DFT results

## SrZrSb [I4/mmm, No. 139]
LDA results
volume of the conventional unit cell (12 atoms): 331.0 Å³

## Sr₃AsN [Pnma, No. 62]
r²SCAN results
cell volume (Z = 4): 527.2 Å³

## Na₃TaTe₄ [P4̄3m, No. 215]
r2SCAN+rVV10 results
cell volume V (8 atoms): 414.6 Å³

## Cs₂PdH₆ [Fm3̄m, No. 225]
MACE-MPA-0 (machine-learned potential) results
unit-cell volume (36 atoms): 723.0 Å³

## SrIr₂GeSi [I4mm, No. 107]
r²SCAN results
volume of the unit cell: 184.2 Å³
number of formula units Z: 2

## SrPdBr₆ [R3̄, No. 148]
r²SCAN results
unit cell volume (hexagonal axes, 24 atoms): 738.0 Å³
volume per atom: 30.75 Å³

## SrYMnSe₄ [P2₁/m, No. 11]
r2SCAN+rVV10 results
cell volume V (Z = 2): 351.7 Å³
volume per atom: 25.12 Å³

## Ra₂BiAcO₆ [Fm3̄m, No. 225]
r2SCAN+rVV10 results
cell volume V (40 atoms): 728.4 Å³

## Mg4PdZn2 [R-3m]
r²SCAN results
unit cell volume (hexagonal axes, 21 atoms): 387.7 Å³

## Pb2HgSeTe2 [I4/mmm]
PBEsol results
volume of the conventional unit cell: 365.6 Å³
number of atoms in the cell: 12

## PbCd₅S₂Se₄ [Cm, No. 8]
PBEsol results
cell volume: 683.7 Å³
number of formula units Z: 2

## Ta4AuC2As [P-6m2]
PBEsol results
unit-cell volume (Z = 1): 113.9 Å³

## Rb₂HgO₂ [I4/mmm, No. 139]
PET-OMat-S+D3(BJ) (machine-learned potential) results
cell volume: 247.5 Å³
number of atoms in the cell: 10
volume per atom: 24.75 Å³

## zircon-type dysprosium arsenate
r²SCAN results
cell volume (Z = 4): 313.9 Å³

## CdHg₃BeTe₅ [R3m, No. 160]
r²SCAN results
volume of the unit cell (hexagonal axes): 987.4 Å³
number of formula units Z: 3
volume per atom: 32.91 Å³

## LiAlC4N4 [P-43m]
SCAN+rVV10 results
unit cell volume (10 atoms): 204.0 Å³